DFT results

1. Y₂MgRh₂ [#71]: r2SCAN meta-GGA volume-specific absorption cross-section σ_abs/V of a small sphere in H₂O (400–700 nm) 16 μm²/μm³, volume-specific absorption cross-section σ_abs/V of a small sphere in H₂O (700–1350 nm) 6.7 μm²/μm³